Within r2SCAN+U, LiNiPO4 (space group Cmcm) is found to have an elastic shear modulus of 72 GPa and a Young's modulus of 183 GPa.